First-principles data

PBE0 run on baddeleyite-type hafnium dioxide, Al–Ti defect pair (Al_{Hf}–Ti_{Hf}) finished: transition level ε(−1/0) measured from the VBM = 1.25 eV, transition level ε(−2/−1) measured from the VBM = 4.37 eV, transition level ε(−3/−2) measured from the VBM = 5.78 eV
r2SCAN meta-GGA run on Nb9Te8 (space group P1) finished: stiffness coefficient c45 = -3.2 GPa, stiffness coefficient c46 = -11.4 GPa
r²SCAN+rVV10 run on FeTa2Se6 (space group C2/m) finished: magnitude of the Fe spin magnetic moment with spin-orbit coupling = 2.54 μ_B
r2SCAN meta-GGA run on CrRh9Ir2 (space group P4/mmm) finished: ρλ along the worst axis = 7.14 ×10⁻¹⁶ Ω m², degree of spin polarization of the current = 34 %